Calculated properties

## Sn<sub>2</sub>OF<sub>2</sub> [C2/m], 119Sn Mössbauer spectroscopy
r2SCAN+rVV10 results
average Mössbauer isomer shift (IS) referenced to CaSnO<sub>3</sub> or SnO<sub>2</sub>: 3.21 mm/s

## Au<sub>2</sub>Sn<sub>2</sub>Sb [Cc], 119Sn Mössbauer spectroscopy
r2SCAN+rVV10 results
average Mössbauer isomer shift (IS) referenced to CaSnO<sub>3</sub> or SnO<sub>2</sub>: 2.37 mm/s